Simulation summary

At the r2SCAN level, TiPtGa2 (Cmcm, no. 63) shows an imaginary part of the interband dielectric function at 0.5 eV of 24, an imaginary part of the interband dielectric function at 0.75 eV of 21, an imaginary part of the interband dielectric function at 1 eV of 24, an imaginary part of the interband dielectric function at 1.25 eV of 26, an imaginary part of the interband dielectric function at 1.5 eV of 28 and an imaginary part of the interband dielectric function at 2 eV of 23.
According to r2SCAN+U, Mn3Cr5O16 (Cm) has a DOS at the Fermi level of 0.27 per eV per atom.
According to HSE06, Si on Ga's site next to a vacancy of O in β-Ga2O3 (C2/m) (remark: Si_Ga–v_O(+3) has rearranged away from the named sites) has an ε(3+/+) − Ev of 3.02 eV and an Ec − ε(3+/+) of 1.16 eV.
According to r2SCAN, Ca5Zn4Ga (P4/mmm, no. 123) has a lightness in the CIE L*a*b* color space of 78, a color coordinate a* of -3, a colour coordinate b* of -4 and a C* of 5.
At the r2SCAN level, Ca2La3Sb3O14 (R-3m) (at 300 K) shows a phononic part of the thermal conductivity of 3.1 W/m-K, an isotopically pure lattice thermal conductivity of 3.1 W/m-K, a κL at 100 nm grain size of 2.4 W/m-K, a thermal diffusivity due to phonons of 1.3 mm²/s, an isochoric volumetric heat capacity of 2.35 MJ/(m³ K) and an anharmonic linewidth/frequency (heat-capacity-weighted, %) of 3.0.
At the r2SCAN level, Hf2ZrZn6 (P6/mmm, no. 191) shows an imaginary part of the interband dielectric function at 0.5 eV of 17, an imaginary part of the interband dielectric function at 0.75 eV of 14, an imaginary part of the interband dielectric function at 1 eV of 22, an imaginary part of the interband dielectric function at 1.25 eV of 21, an imaginary part of the interband dielectric function at 1.5 eV of 21 and an imaginary part of the interband dielectric function at 2 eV of 14.
According to r2SCAN, Ti4Al2O (P-3m1, no. 164) has an atomic volume of 14.6 Å3/atom.
At the r2SCAN level, Sc3Pd5 (Cmmm, no. 65) shows a mean net atomic charge of Sc from Bader analysis of 1.63 e and a mean net atomic charge of Pd from Bader analysis of -0.98 e.
At the r2SCAN level, TaNb4Mn5 (P4/mmm, no. 123) shows a 400–700 nm absorption cross section per volume of a sphere in water in the small-particle limit of 6.9 μm²/μm³ and a 700–1350 nm absorption cross section per volume of a sphere in water in the small-particle limit of 2.1 μm²/μm³.
At the r2SCAN level, Sr6FeIr2O12 (C2/m, no. 12) shows a magnetic moment of 0.38 μB per atom.
At the PBEsol level, SrMg2Sn2 (I4/mmm, no. 139) (+2.4% [110] uniaxial strain, lateral dimensions fixed) shows a computed VBM–CBM gap of 0.00 eV.
At the r2SCAN level, La2Ag2Al3 (Cmcm, no. 63) shows a DOS at the Fermi level of 0.71 per eV per atom.